Computed values

compound; symmetry; system; method; static relative permittivity supplied to AMSET; effective polar optical phonon energy [meV]
GePoO4; I41/a; temperature: 900, bands: hse06, carriers: electrons, doping: 19; phonons at Γ and the response to a field (r²SCAN); 40.5; 59